crystal, space group, method, result
CsNi(SeO4)2, R-3, r2SCAN+U, electric field gradient V_zz at Cs 5.86 ×10²¹ V/m²; η_Q(Cs) 0.46; magnitude of the Cs quadrupole coupling constant 0.486 MHz; highest Cs NQR frequency 0.102 MHz; electric field gradient V_zz at Ni -5.90 ×10²¹ V/m²; η_Q(Ni) 0.12
VWSiO5, "C2/c, #15", hybrid DFT (HSE06), formation energy from the elements -2.35 eV per atom
WRh2, "Pnma, #62", DFT (r2SCAN), average Bader volume per W atom 13.4 Å^3; average Bader volume per Rh atom 14.7 Å^3
MnRh5S8, "F-43m, #216", hybrid DFT (HSE06), computed minimum vertical gap between the valence and conduction bands 1.11 eV